Computed values

At the PET-OMAD-S (machine-learned potential) level, MgPtSbZn in F-43m, No. 216 shows a lowest Γ-point phonon frequency excluding acoustic modes (imaginary reported as negative) of 46.87 cm-1.
At the r2SCAN level, CFe2Ho2Si2 in C2/m, No. 12 shows a density of states at the Fermi energy of 0.34 per eV per atom.
At the Boltzmann equation in PET-MAD, on a structure that the potential relaxed and DFT didn't level, Al2Fe2Re2Si5 in P-4c2, No. 116 (temperature: 300) shows an isotropic average of the lattice thermal conductivity κ_l at 300 K from MLP-based BTE calculations of 5.95 W m-1 K-1, a κ_ph at 300 K along the most thermally conductive direction, from the BTE using a machine learning potential (MLP) of 6.62 W m-1 K-1, a phonon thermal conductivity κ_ph in the direction where it is lowest, from the Boltzmann equation with an ML potential at 300 K of 4.62 W m-1 K-1, a MLIP-based Boltzmann-transport lattice thermal conductivity anisotropy (highest/lowest direction) at 300 K of 1.43, an average lattice thermal conductivity without isotope scattering at 300 K from the Boltzmann transport equation with a machine-learned interatomic potential of 5.97 W m-1 K-1 and a mean relative phonon linewidth at 300 K (BTE, machine-learning potential) of 1.10 %.
At the r2SCAN level, CaGa4O8Pb in Imm2, No. 44 shows an electric field gradient (EFG) V_zz at gallium nuclei of -1.98 ×10²¹ V/m², an EFG asymmetry (Ga) of 0.49, a Ga quadrupolar coupling magnitude of 8.18 MHz and a position of the highest-frequency peak in the gallium NQR spectrum of 4.25 MHz.
At the r2SCAN level, half-Heusler FeSbTi shows an abs. cross section per particle volume (small sphere in water, 400–700 nm) of 8.1 μm²/μm³ and an abs. cross section per particle volume (small sphere in water, 700–1350 nm) of 4.0 μm²/μm³.
According to r2SCAN+rVV10 with HSE06 band edges, VTe2/MoSe2 monolayer (remark: this method failed a lab check: a barrier's change between two contacts, against spectra) has an electron barrier height of 1.04 eV and a hole barrier height of 0.768 eV.
At the B3LYP level, Sc2SnO4 in Pnma (remark: without LO-TO splitting) shows a maximum zone-center phonon frequency (no LO-TO splitting) of 646 cm-1.
According to a learned potential, on a structure that the potential relaxed and DFT didn't, Sc9Os3C11 in Cm has a V_MLIP (MLIP-relaxed geometry, not DFT-relaxed) of 11.86 Å3/atom, an E_f (MLIP energy and geometry, not DFT-relaxed) of -0.489 eV/atom and a MLP-predicted formation energy with respect to competing phases for a structure relaxed by the MLP only, without DFT of 45 meV atom⁻¹.
At the r2SCAN level, EuNbO3 (110) in Imma, No. 74 (top layer Nb, then O) shows a work function Φ of 3.11 eV.
At the r2SCAN+rVV10 level, CaCoSn in P4/nmm, No. 129 shows a nearest-neighbour Co–Sn distance of 2.61 Å and a nearest-neighbour Ca–Co distance of 3.07 Å.
At the r2SCAN level, FLa6N5 in C2/m, No. 12 shows an imaginary dielectric function ε_2 (interband only) at 0.5 eV of 8.7, an imaginary dielectric function ε_2 (interband only) at 0.75 eV of 2.6, an imaginary dielectric function ε_2 (interband only) at 1 eV of 1.3, an imaginary dielectric function ε_2 (interband only) at 1.25 eV of 0.84, an imaginary dielectric function ε_2 (interband only) at 1.5 eV of 0.54 and an imaginary dielectric function ε_2 (interband only) at 2 eV of 0.61.
At the r2SCAN+rVV10 level, Cu2Ga2Te3Se in C2 (at 600 K) shows a lattice thermal conductivity (κ_l) along [100] of 4.5 W m-1 K-1, a lattice contribution to the b-axis thermal conductivity of 4.2 W m-1 K-1 and a phonon thermal conductivity parallel to c of 4.3 W m-1 K-1.
At the r2SCAN+rVV10 level, a random alloy of CdSe0.743S0.257 in F-43m shows an E_form of -0.74 eV/atom.
At the PET-OMat-S (machine-learned potential) level, Mg2BiN in R-3m shows an E_form of -0.52 eV/atom.
According to r2SCAN+U shifted to the HSE06 gap, CuFeKO8P2 in P21/c, No. 14 has a refractive index at 589 nm for light polarized at 7° to a of 1.70, a refractive index n along [010] at λ = 589 nm of 1.77 and a principal refractive index at 589 nm (axis nearly normal to the ab plane) of 1.81.
According to r2SCAN+rVV10, Cs3KAu2H6 in P-3m1 has an electric field gradient (EFG) V_zz at potassium nuclei of 1.06 ×10²¹ V/m², an EFG asymmetry (K) of 0.00, a K quadrupolar coupling magnitude of 1.54 MHz, a position of the highest-frequency peak in the potassium NQR spectrum of 0.772 MHz, an electric field gradient (EFG) V_zz at hydrogen nuclei of 0.92 ×10²¹ V/m² and an EFG asymmetry (H) of 0.17.